{"formula": "PaRhPb", "sg": "F4̄3m, #216", "xc": "DFT (r2SCAN)", "cell volume V [Å³]": 291.0, "number of formula units Z": 4, "volume per atom [Å³]": 24.25}
{"formula": "PtPo₂I₆", "sg": "P1̄, #2", "xc": "r²SCAN+rVV10", "unit cell volume [Å³]": 356.9, "number of formula units Z": 1, "volume per atom [Å³]": 39.66}
{"formula": "In₃Al₄P₅As₂", "sg": "Cm, #8", "xc": "PET-MAD-S 1.6+D3(BJ) (machine-learned potential)", "unit cell volume (28 atoms) [Å³]": 641.9, "volume per atom [Å³]": 22.92}
{"formula": "Ni4AlAs3", "sg": "P-6m2", "xc": "DFT-PBEsol", "conventional cell volume (Z = 1) [Å³]": 109.9}
{"formula": "KHgAs", "sg": "P63/mmc", "xc": "hybrid DFT (HSE06)", "unit cell volume [Å³]": 183.1, "number of formula units Z": 2}
{"formula": "Ca₂Rh", "sg": "Fm3̄m, #225", "xc": "PET-OMat-S (machine-learned potential)", "unit-cell volume (Z = 4) [Å³]": 333.2}
{"formula": "BaCa₂MnPHF₄", "sg": "R3m, #160", "xc": "DFT (r2SCAN)", "volume of the conventional unit cell (hexagonal axes, 30 atoms) [Å³]": 495.9}
{"formula": "AcGaF₆", "sg": "R3̄m, #166", "xc": "PET-MAD-S 1.6+D3(BJ) (machine-learned potential)", "unit cell volume (hexagonal axes, 24 atoms) [Å³]": 300.4, "volume per atom [Å³]": 12.52}